We ran r²SCAN+rVV10 on Ti$_{3}$NbP$_{5}$ in P-3m1 and found that its E$_{f}$ is -1.11 eV per atom.

We ran PBEsol on GaAl$_{6}$BN$_{8}$ in P-4m2 (+1% isotropic strain within the (001) plane) and found that its lowest zone-center optical phonon frequency (negative if imaginary) is 199.1 cm^-1, its direction-averaged lattice contribution to the thermal conductivity at 300 K is 58.75 W/(m·K), its 300 K lattice thermal conductivity (LTC) transverse to the c axis is 59.97 W/(m·K), its c-axis component of the lattice thermal conductivity tensor at 300 K is 56.32 W/(m·K) and its Tr(κ$_{L}$)/3 at 300 K with zero isotopic mass variance is 60.27 W/(m·K).

When TiNi$_{5}$Ge in P4/mmm is calculated with r²SCAN, the titanium 3d density of states at the Fermi energy per eV per titanium atom is 0.15, the nickel 3d density of states at the Fermi energy per eV per nickel atom is 0.16, the germanium 4s density of states at the Fermi energy per eV per germanium atom is 0.037 and the germanium 4p density of states at the Fermi energy per eV per germanium atom is 0.22.

When the point defect Al$_{\mathrm{Si}}$ in MgSiAsP in I2$_{1}$2$_{1}$2$_{1}$ (in the growth environment that most promotes this defect) is calculated with r²SCAN with HSE06 band edges, the defect formation enthalpy with the Fermi energy at midgap is 0.60 eV.

We ran r²SCAN+rVV10 with HSE06 band edges on the point defect N$_{\mathrm{Te}}$ in In$_{2}$TeSe$_{2}$ in I4$_{1}$md and found that its spectral width of the emission at T = 300 K (h⁺ capture, initial q = -1) is 0.34 eV.

We ran r²SCAN on Sc$_{4}$NiRh$_{2}$Au in R-3m and found that its perceptual lightness L* is 68, its CIELAB a* is 11, its colour coordinate b* is 11 and its chroma in the CIE L*a*b* colour space is 16.

When CaBiCuS$_{3}$ in P2$_{1}$/m is calculated with r²SCAN, the size of the Bi NMR quadrupolar coupling C$_{Q}$ is 129 MHz, the highest nuclear quadrupole resonance frequency of bismuth is 21.2 MHz, the V$_{zz}$ at the Cu nucleus is 2.07 ×10²¹ V/m², the Cu quadrupolar asymmetry parameter η$_{Q}$ is 0.37, the size of the Cu NMR quadrupolar coupling C$_{Q}$ is 11.0 MHz and the highest nuclear quadrupole resonance frequency of copper is 5.64 MHz.

When the neutral point defect Vac$_{\mathrm{In}}$ (site 1 of 3) in In$_{3}$Ga$_{3}$As$_{2}$Sb$_{4}$ in P3m1 (36-atom host supercell, chemical potentials taken from the elemental phases) is calculated with PBEsol, the E$_{f}$ is 1.34 eV.

When CsNiP$_{3}$O$_{9}$ in R3 is calculated with r²SCAN+U, the magnetic moment per atom is 0.00 μ_B/atom.

When ScCu$_{4}$Cd in F-43m (-2.4% isotropic strain within the (110) plane) is calculated with LDA, the density of electronic states g(E) within roughly 0.2 eV on either side of the Fermi level is 0.493 states/eV per atom, the E(ε) − E(0) is 14.69 meV per atom and the avg. in-plane stress (+ = tension) is -7.496 GPa.

We ran r²SCAN on SrIrIn$_{3}$Ga in Pmma and found that its N(E$_{F}$) including spin-orbit coupling is 0.29 per eV per atom.

When a (101) slab of BaCaAsF (roughly 8 angstroms thick, using the ordered phase's crystallographic axes, outermost calcium atoms replaced by lead) is calculated with HSE06, the IP is 3.99 eV.